K2Ag2F5 (space group P21/m) | r2SCAN | magnetic moment per formula unit: 0.00 μB
RaBaH3 (space group P21/m) | r2SCAN | magnetic moment: 0.92 μB per formula unit
ZnCoP2O7 (space group P-1, No. 2) | r2SCAN+U | magnetic moment per formula unit: 0.00 μB
CrCu3 (space group Fm-3m, No. 225) | PBEsol (remark: not the ground state) | total spin moment: 3.40 μB/formula unit
GaVTe4 (space group P-6m2) | LDA (remark: doubtful: the cell's symmetry or starting geometry may have kept it from a lower structure; another spin order may be lower) | M_tot: 0.82 μB per formula unit
Fe5MnSi2 (space group P-4m2, No. 115) | PBEsol (remark: another spin order may be lower) | M_tot: 7.06 μB per formula unit
PbRu2ZrO6 (space group P4/mmm) | PBEsol (remark: another spin order may be lower) | M_tot: 1.03 μB per formula unit
Rb2TlPo6 (space group Immm, No. 71) | r2SCAN+rVV10 | magnetic moment per formula unit: 0.00 μB
Sr4Cr6MoO16 (space group C2, No. 5) | PBE+U | total spin moment per formula unit: 0.00 μB
SrCuSeF (space group P4/nmm) | r2SCANh | magnetic moment per formula unit: 0.00 μB
ZrGaSi2 (space group I4/mmm) | r2SCAN | total magnetic moment per formula unit: 0.00 μB
GaOCl (space group Pca21) | r2SCAN | magnetic moment: 0.00 μB per formula unit
KMn4SbSe3 (space group I4mm) | r2SCAN+rVV10 | total magnetic moment: 0.00 μB/formula unit
RuFe2Pd (space group P4/mmm, No. 123) | WC (remark: not the ground state) | magnetic moment: 6.68 μB/formula unit
LaRh2B3 (space group P6/mmm, No. 191) | r2SCAN | net moment per formula unit: 0.00 μB
PdAsS (space group P213, No. 198) | r2SCAN | total magnetic moment: 0.00 μB/formula unit
GdBO3 (space group C2/c) | r2SCAN (remark: the magnetic order is undecided) | magnetic moment: 0.00 μB per formula unit
Ni9Rh2O13 (space group C2/m, No. 12) | r2SCAN | total spin moment per formula unit: 0.00 μB
YGaC (space group Cmcm, No. 63) | r2SCAN | total magnetic moment: 0.00 μB per formula unit
HgW4S8 (space group R-3m) | r2SCAN | magnetic moment per formula unit: 0.00 μB
perovskite LaRhO3 | r2SCAN | M_tot per f.u.: 0.00 μB
NaBiNi2O6 (space group P312) | r2SCAN+U | total magnetic moment: 0.00 μB/formula unit
MnGeP2 (space group I-42d, No. 122) | r2SCAN+D3 (remark: D3 may have made this false; in its own antiferromagnetic order) | net magnetic moment: 0.00 μB/formula unit
Sr2Ca2P2O (space group I4/mmm, No. 139) | r2SCAN+rVV10 | net moment: 0.00 μB/formula unit